Simulation summary

Q: What does HSE06+SOC give for n-type conduction in Ca₅Si₃ (#140)?
A: The 600 K Seebeck coefficient when doped to 1e+18 carriers per cubic centimeter is -10 μV K⁻¹, the 600 K Seebeck coefficient when doped to 1e+19 carriers per cubic centimeter is -11 μV K⁻¹, the 600 K Seebeck coefficient when doped to 1e+20 carriers per cubic centimeter is -27 μV K⁻¹ and the 600 K Seebeck coefficient when doped to 1e+21 carriers per cubic centimeter is -43 μV K⁻¹.

Q: What does r2SCAN+SOC give for electrons in Bi3O2S3 (I4/mmm) (remark: The undoped crystal's own electrons and holes change the coefficient by 10 μV/K or more up to 10¹⁹ per cm³ at 300 K, up to 10¹⁹ at 600 K and up to 10²⁰ at 900 K, and the second set's often at heavier doping and lower temperature too. Those values hang on the gap, and on giving electrons and holes the same relaxation time. r2SCAN usually makes a gap too narrow. HSE06 gives these bands a gap of 0.36 eV)?
A: The 600 K Seebeck coefficient when doped to 1e+18 carriers per cubic centimeter is -105 μV K⁻¹, the 600 K Seebeck coefficient when doped to 1e+19 carriers per cubic centimeter is -115 μV K⁻¹ and the 600 K Seebeck coefficient when doped to 1e+20 carriers per cubic centimeter is -105 μV K⁻¹.

Q: What does r2SCAN+SOC give for holes in CaLu2O4 (Cmcm)?
A: The 600 K Seebeck coefficient when doped to 1e+18 carriers per cubic centimeter is 726 μV K⁻¹, the 600 K Seebeck coefficient when doped to 1e+19 carriers per cubic centimeter is 528 μV K⁻¹, the 600 K Seebeck coefficient when doped to 1e+20 carriers per cubic centimeter is 332 μV K⁻¹ and the 600 K Seebeck coefficient when doped to 1e+21 carriers per cubic centimeter is 151 μV K⁻¹.

Task: estimate the r2SCAN+SOC result for p-type conduction in Sr₂Sb₂O₂S₃ (#12).
Answer: 600 K Seebeck coefficient when doped to 1e+18 carriers per cubic centimeter 569 μV K⁻¹, 600 K Seebeck coefficient when doped to 1e+19 carriers per cubic centimeter 373 μV K⁻¹, 600 K Seebeck coefficient when doped to 1e+20 carriers per cubic centimeter 192 μV K⁻¹ and 600 K Seebeck coefficient when doped to 1e+21 carriers per cubic centimeter 78 μV K⁻¹